First-principles data

With r2SCAN, we obtain for Pt2PdCa3 (Cmmm, no. 65) a partial DOS of Ca 3d states at E_F per eV and Ca atom of 0.17, a partial DOS of Pd 4d states at E_F per eV and Pd atom of 0.12 and a partial DOS of Pt 5d states at E_F per eV and Pt atom of 0.15. Calculations on Zn5Au3Sr2 (P-4m2, no. 115) with r2SCAN yield a partial DOS of Sr 4d states at E_F per eV and Sr atom of 0.62, a partial DOS of Au 5d states at E_F per eV and Au atom of 0.053 and a partial DOS of Zn 3d states at E_F per eV and Zn atom of 0.006. With r2SCAN+U, we obtain for CoRhNbO6 (P42nm) a partial DOS of Co 3d states at E_F per eV and Co atom of 0.043, a partial DOS of Rh 4d states at E_F per eV and Rh atom of 0.26, a partial DOS of Nb 4d states at E_F per eV and Nb atom of 0.022 and a partial DOS of O 2p states at E_F per eV and O atom of 0.043. With r2SCAN, we obtain for LiRh3Cd4 (I4/mmm) a partial DOS of Rh 4d states at E_F per eV and Rh atom of 0.51 and a partial DOS of Cd 4d states at E_F per eV and Cd atom of 0.015. Calculations on TiInPdTe3 (P2_1/m, no. 11) with r2SCAN+rVV10 yield a partial DOS of Pd 4d states at E_F per eV and Pd atom of 0.45, a partial DOS of In 5s states at E_F per eV and In atom of 0.15, a partial DOS of In 5p states at E_F per eV and In atom of 0.059, a partial DOS of Ti 3d states at E_F per eV and Ti atom of 0.65, a partial DOS of Te 5s states at E_F per eV and Te atom of 0.009 and a partial DOS of Te 5p states at E_F per eV and Te atom of 0.34. With r2SCAN+rVV10, we obtain for SnGa4La5Sb10 (P1, no. 1) a partial DOS of Sb 5s states at E_F per eV and Sb atom of 0.021 and a partial DOS of Sb 5p states at E_F per eV and Sb atom of 0.16. With r2SCAN+rVV10, we obtain for AgSrSb2 (Pnma, no. 62) a partial DOS of Sr 4d states at E_F per eV and Sr atom of 0.38, a partial DOS of Ag 4d states at E_F per eV and Ag atom of 0.16, a partial DOS of Sb 5s states at E_F per eV and Sb atom of 0.013 and a partial DOS of Sb 5p states at E_F per eV and Sb atom of 0.73. Calculations on MgSc2Nb3N6 (C2/m) with r2SCAN yield a partial DOS of Sc 3d states at E_F per eV and Sc atom of 0.15, a partial DOS of Nb 4d states at E_F per eV and Nb atom of 0.71 and a partial DOS of N 2p states at E_F per eV and N atom of 0.095. Calculations on PtRhNb14 (Cmmm, no. 65) with r2SCAN yield a partial DOS of Nb 4d states at E_F per eV and Nb atom of 0.76, a partial DOS of Rh 4d states at E_F per eV and Rh atom of 0.39 and a partial DOS of Pt 5d states at E_F per eV and Pt atom of 0.27. With r2SCAN, we obtain for Ag6AuZn (Amm2) a partial DOS of Ag 4d states at E_F per eV and Ag atom of 0.040, a partial DOS of Au 5d states at E_F per eV and Au atom of 0.074 and a partial DOS of Zn 3d states at E_F per eV and Zn atom of 0.004. With r2SCAN, we obtain for Y2CoAl3 (P63/mmc) a partial DOS of Y 4d states at E_F per eV and Y atom of 0.71, a partial DOS of Co 3d states at E_F per eV and Co atom of 0.58 and a partial DOS of Al 3p states at E_F per eV and Al atom of 0.20. With r2SCAN, we obtain for Ca4IrGa (C2/c) a partial DOS of Ca 3d states at E_F per eV and Ca atom of 0.23, a partial DOS of Ir 5d states at E_F per eV and Ir atom of 0.14, a partial DOS of Ga 4s states at E_F per eV and Ga atom of 0.017 and a partial DOS of Ga 4p states at E_F per eV and Ga atom of 0.61. With r2SCAN, we obtain for Sn2PdIrSc2Li2 (P-4m2, no. 115) a partial DOS of Sc 3d states at E_F per eV and Sc atom of 0.81, a partial DOS of Ir 5d states at E_F per eV and Ir atom of 0.48, a partial DOS of Pd 4d states at E_F per eV and Pd atom of 0.082, a partial DOS of Sn 5s states at E_F per eV and Sn atom of 0.013 and a partial DOS of Sn 5p states at E_F per eV and Sn atom of 0.40. Calculations on BaC8 (Fddd, no. 70) with r2SCAN yield a partial DOS of Ba 5d states at E_F per eV and Ba atom of 0.35 and a partial DOS of C 2p states at E_F per eV and C atom of 0.14. Calculations on AuIr2Sc3 (P4/mmm, no. 123) with r2SCAN yield a partial DOS of Sc 3d states at E_F per eV and Sc atom of 0.34, a partial DOS of Ir 5d states at E_F per eV and Ir atom of 0.16 and a partial DOS of Au 5d states at E_F per eV and Au atom of 0.089. Calculations on TaSe4At (P-1, no. 2) with r2SCAN+rVV10 yield a partial DOS of Ta 5d states at E_F per eV and Ta atom of 0.21, a partial DOS of Se 4p states at E_F per eV and Se atom of 0.16 and a partial DOS of At 6p states at E_F per eV and At atom of 0.54.